According to HSE, Ba2Cu2HfS5 (space group C2/m) has a volume of the conventional unit cell of 448.6 Å³ and a number of atoms in the cell of 20.

According to r2SCAN+rVV10, N11Sc3Si6 (space group P4bm) has a volume of the conventional unit cell of 449.6 Å³ and a number of formula units Z of 2.

At the r²SCAN level, CsO2Y (space group P63/mmc) shows a volume of the conventional unit cell of 148.1 Å³ and a number of atoms in the cell of 8.

At the PBE+U level, Li2LaV2O7 (space group I4/mmm) shows a volume of the conventional unit cell of 261.1 Å³, a number of atoms in the cell of 24 and a volume per atom of 10.88 Å³.

According to optB86b-vdW, demicheleite-(Br) (BiSBr) (space group Pnma) has a volume of the conventional unit cell of 327.5 Å³ and a number of formula units Z of 4.

According to PET-OMat-S+D3(BJ) (machine-learned potential), CaGa2SSe3 (space group P1) has a volume of the conventional unit cell of 173.3 Å³, a number of formula units Z of 1 and a volume per atom of 24.76 Å³.

At the r2SCAN+rVV10 level, Ti2Ag3 (space group C2/m) shows a volume of the conventional unit cell (Z = 2) of 169.2 Å³.

At the r²SCAN level, MnNiS2 (space group R3m) shows a volume of the conventional unit cell (hexagonal axes, 12 atoms) of 223.4 Å³.

According to r²SCAN, AgIO6Sr (space group P312) has a volume of the conventional unit cell of 132.9 Å³ and a number of atoms in the cell of 9.

According to r2SCAN+rVV10, TiCoRhSi (space group F-43m) has a volume of the conventional unit cell of 204.5 Å³ and a number of formula units Z of 4.

According to r²SCAN, Al3Pt (space group Pnma) has a volume of the conventional unit cell of 260.6 Å³ and a number of atoms in the cell of 16.

At the r²SCAN level, In2N5Sc2Y (space group I4/mmm) shows a volume of the conventional unit cell (Z = 2) of 253.2 Å³ and a volume per atom of 12.66 Å³.